Calculated properties

| Compound | Symmetry | Theory | Electronic heat capacity coefficient γel [mJ/(mol K²)] |
|---|---|---|---|
| PdAs2 | Pa-3 | PBEsol with the coupling to phonons | 1.32 |
| BiTh3Te2 | P-3m1 | PBEsol with the coupling to phonons | 9.65 |
| AsSe6Te2 | No. 12 | PBEsol with the coupling to phonons | 15.74 |
| V3GaC | Cmcm | PBEsol with the coupling to phonons | 10.03 |